Within AM05, BaSi in Cmcm is found to have a unit cell volume of 243.5 Å³, a number of formula units Z of 4 and a volume per atom of 30.44 Å³.
Within EAM (force field), Co4MoTi6W in I4/mmm is found to have a unit cell volume (24 atoms) of 363.3 Å³.
CaPd5Se in P4/mmm was studied in r2SCAN, where its unit cell volume (Z = 1) equals 119.8 Å³.
Cs2YScS4 in P-3m1 was studied in HSE06, where its unit cell volume equals 219.1 Å³ and its number of formula units Z equals 1.
Within r2SCAN, HfRuSi in F-43m is found to have a unit cell volume (Z = 4) of 216.6 Å³.
Within mBEEF, Ir5Sn2 in P4/mmm is found to have a unit cell volume (Z = 1) of 115.5 Å³ and a volume per atom of 16.50 Å³.
Within SevenNet-l3i5 (machine-learned potential), 2H-SiC in P63mc is found to have a unit cell volume (Z = 2) of 42.00 Å³.
Within LDA, HgSeSnTe in Amm2 is found to have a unit cell volume (8 atoms) of 213.0 Å³.